{"compound": "paralstonite Ba0.5Ca0.5CO3", "system": "calcium interstitial (Ca_i), at the defect's most favorable μ limit", "method": "r2SCAN with HSE06 band edges", "remark": "further charges may be stable", "defect formation energy ΔH_D,q (q = +2, E_F = E_V) [eV]": -3.68, "defect formation energy ΔH_D,q (q = +1, E_F = E_V) [eV]": 0.62, "defect formation energy ΔH_D,q (q = 0, E_F = E_V) [eV]": 3.75}
{"compound": "RhMn4S8", "space_group": "C2/m, #12", "system": "for T = 600 K", "method": "DFT-r2SCAN", "κ_lat (a axis) [W/m-K]": 2.5, "phonon thermal conductivity along b [W/m-K]": 3.2, "κ_L,c [W/m-K]": 2.6}
{"compound": "m-hafnia", "system": "calcium-titanium pair (Ca_Hf–Ti_Hf)", "method": "DFT-HSE06", "remark": "the host may rearrange around Ca_Hf–Ti_Hf(0)", "defect magnetic moment μ in the q = 0 state [Bohr magnetons]": 0}
{"compound": "CuMgMn4O8", "space_group": "P1", "method": "r2SCAN+U", "elastic stiffness C11 [GPa]": 294, "elastic stiffness C12 [GPa]": 85.7, "elastic stiffness C13 [GPa]": 118, "elastic stiffness C22 [GPa]": 259, "elastic stiffness C23 [GPa]": 130, "elastic stiffness C33 [GPa]": 197}
{"compound": "MgPtO3", "space_group": "C2/m", "system": "(001) surface", "method": "DFT-r2SCAN", "remark": "may be polar", "surface energy per unit area [J m⁻²]": 3.18}
{"compound": "triclinic CaSi2O5", "method": "DFT-r2SCAN", "electron effective mass m_n* (density of states) [m0]": 0.47, "N_c at room temperature [per cm³]": 8.1e+18, "splitting between the lowest and second-lowest conduction bands [eV]": 1.40, "valence-band hole effective mass [m0]": 4.0, "effective hole mass for density of states calculations [m0]": 4.7, "effective DOS N_v (T = 300 K) [per cm³]": 2.5e+20}
{"compound": "C2H9GeNO", "space_group": "Pnma, #62", "method": "r2SCAN+rVV10", "bulk modulus B [GPa]": 8}
{"compound": "NpH3CPO5", "space_group": "P-1", "method": "DFT-HSE06", "high-frequency dielectric constant": 2.66, "refractive index (RI)": 1.63, "birefringence magnitude": 0.088, "below-bandgap Fresnel reflectance": 0.057, "electronic polarizability [Å³ per formula unit]": 12.2}
{"compound": "Ga5As3S3", "space_group": "Pmm2, #25", "system": "vacant sulfur site (Vac_S), 1b (0 0.5 0.8), allowed μ_i giving the lowest defect E_form", "method": "r2SCAN with HSE06 band edges", "formation energy (E_F = E_g/2) [eV]": 0.88}
{"compound": "AsTeF", "space_group": "P2", "method": "r2SCAN+rVV10", "E_f [eV atom⁻¹]": -1.01}
{"compound": "VRa4N4", "space_group": "P-1, #2", "method": "r2SCAN+rVV10", "distance to the convex hull [meV atom⁻¹]": 36, "cohesive energy E_c [eV atom⁻¹]": 4.34, "crystallographic density D_x [g/cm^3]": 7.70, "spin-orbit-corrected formation energy per atom [eV atom⁻¹]": -0.924}
{"compound": "Ge(PO4)(OH)", "space_group": "P21/c", "method": "DFT-HSE06", "calculated smallest valence-to-conduction band separation at the same k-point [eV]": 5.64, "calculated band gap with SOC [eV]": 5.64}
{"compound": "Cu4TiSc(100) surface", "space_group": "P4/mmm, #123", "system": "a half-occupied layer of ScCu2 termination above TiCu2", "method": "DFT-r2SCAN", "surface energy per unit area [J m⁻²]": 2.21}
{"compound": "Ca3Zn3Te2O12", "space_group": "Ia-3d", "system": "O vacancy", "method": "DFT-HSE06", "remark": "further charges may be stable", "(2+/1+) CTL above the VBM [eV]": 2.08, "(2+/1+) CTL below the CBM [eV]": 2.15, "(1+/0) CTL above the VBM [eV]": 2.22, "(1+/0) CTL below the CBM [eV]": 2.01}
{"compound": "ordered Hf0.5Ti0.5Zn", "space_group": "P4mm, #99", "method": "OFR2", "DOS within ~0.2 eV of E_F [states/eV per atom]": 0.765, "average Fermi velocity [10⁵ m/s]": 3.045}
{"compound": "potassium cadmium trichloride", "space_group": "Pnma, #62", "method": "r2SCAN+rVV10", "atomic volume [Å^3/atom]": 25.1}
{"compound": "Zr2K2Rb4Se2BrClF8", "space_group": "P4mm, #99", "method": "DFT-r2SCAN", "bulk modulus B [GPa]": 23}
{"compound": "zinc orthoarsenite", "space_group": "Pbam, #55", "method": "DFT-r2SCAN", "distance to the convex hull [meV atom⁻¹]": 0.0, "cohesive energy E_c [eV atom⁻¹]": 3.99, "crystallographic density D_x [g/cm^3]": 4.26, "expt.": "density 4.27 g/cm³ (reinerite, specific gravity)"}
{"compound": "KAsO2", "space_group": "Pbcm", "method": "DFT-r2SCAN", "frequency ω of the strongest infrared-active mode [cm⁻¹]": 514, "IR intensity of the most intense mode [km/mol]": 579, "total infrared intensity [km/mol]": 1913, "maximum polar-mode LO frequency ω_LO [cm⁻¹]": 860}
{"compound": "BiCa4AsO", "space_group": "I4mm, #107", "system": "conduction electrons", "method": "HSE06 + SOC", "Seebeck coefficient α for a doping density of 1e+18/cm³ at 600 K [μV/K]": -456, "Seebeck coefficient α for a doping density of 1e+19/cm³ at 600 K [μV/K]": -264, "Seebeck coefficient α for a doping density of 1e+20/cm³ at 600 K [μV/K]": -115}
{"compound": "Al4AgPt3Y2", "space_group": "P-4m2, #115", "method": "DFT-r2SCAN", "4d orbital population per Y atom (occupied states)": 2.0, "mean energy of the filled yttrium 4d states measured from the Fermi level [eV]": -2.42, "5d orbital population per Pt atom (occupied states)": 9.1, "mean energy of the filled platinum 5d states measured from the Fermi level [eV]": -3.85, "4d orbital population per Ag atom (occupied states)": 9.7, "mean energy of the filled silver 4d states measured from the Fermi level [eV]": -5.79}
{"compound": "bismuth indate", "space_group": "Pcca, #54", "system": "conduction electrons", "method": "HSE06 + SOC", "peak thermoelectric power factor per relaxation time at room temperature [×10¹⁰ W/(m K² s)]": 2.4, "peak thermoelectric power factor per relaxation time at 600 K [×10¹⁰ W/(m K² s)]": 6.7, "peak thermoelectric power factor per relaxation time at 900 K [×10¹⁰ W/(m K² s)]": 12}
{"compound": "ordered ZnSe0.25S0.75", "space_group": "R3m, #160", "system": "sulfur-on-selenium antisite (S_Se), at the defect's most favorable μ limit", "method": "r2SCAN with HSE06 band edges", "formation energy (E_F = E_g/2) [eV]": -0.09}
{"compound": "cubic aluminum nitride", "space_group": "F-43m, #216", "system": "uniaxial strain ε = -2% along [110]", "method": "r2SCAN+rVV10", "E(ε) − E(0) [meV atom⁻¹]": 4.619, "uniaxial stress (+ tensile, − compressive) [GPa]": -7.220}